Ca2IBr3 [P-3m1] by r²SCAN+rVV10 => effective mass of conduction electrons within the a–b plane 0.77 m_0, electron mass parallel to the c-axis 2.3 m_0
thorium oxide sulfide [No. 129], temp. 300 K by r2SCAN => 3rd-order/2nd-order force ratio in percent for thermal displacements with classical statistics 12, four-phonon share of heat-carrying phonon scattering in per cent 4, percentage of κ_lat carried by phonon coherences 1
Y3InO6 [R-3] by r²SCAN+rVV10 => atomic volume 14.4 Å^3/atom
SrCo6S8 [No. 148] by HSE06 => calculated lowest direct bandgap 0.82 eV
SiC [Cmc21] by r2SCAN => formation energy from the elements -0.16 eV/atom; vs observed: SiC (3C, F-43m): formation enthalpy -62.7 kJ/mol (298 K)
Ba8Rh2N [No. 12] by r²SCAN+rVV10 => DOS at the Fermi level 0.62 per eV per atom
Sc2Ir [No. 227] by r2SCAN => reflectance trough wavelength 670 nm, R_min at the reflectivity dip 52 %
La2LuSe3 [P-3m1] by r²SCAN+rVV10 => average Bader volume of La 23.5 Å^3, average Bader volume of Lu 15.3 Å^3, average Bader volume of Se 31.0 Å^3
Zr13Nb3N16 [No. 221] by PBEsol => net magnetization 0.00 μB/atom
CoNiIr [No. 63] by r2SCAN => magnitude of the Co spin magnetic moment with spin-orbit coupling 2.02 μ_B, magnitude of the Ni spin magnetic moment with spin-orbit coupling 0.86 μ_B, magnitude of the Ir spin magnetic moment with spin-orbit coupling 0.67 μ_B, total spin moment (SOC included) 3.39 μB per formula unit
Cs2LiNbS4 [No. 2], free carriers (electrons) by HSE06 with spin–orbit coupling => maximum PF/τ at 300 K 7.0 ×10¹⁰ W/(m K² s), maximum PF/τ at 600 K 12 ×10¹⁰ W/(m K² s), maximum PF/τ at 900 K 13 ×10¹⁰ W/(m K² s)
C10H20N2O6 [P21/c] by r²SCAN+rVV10 => 11 component of the elastic stiffness tensor in Voigt notation 15.7 GPa, 12 component of the elastic stiffness tensor in Voigt notation 11.1 GPa, 13 component of the elastic stiffness tensor in Voigt notation 9.3 GPa, 22 component of the elastic stiffness tensor in Voigt notation 19.5 GPa, 23 component of the elastic stiffness tensor in Voigt notation 6.0 GPa, 33 component of the elastic stiffness tensor in Voigt notation 24.1 GPa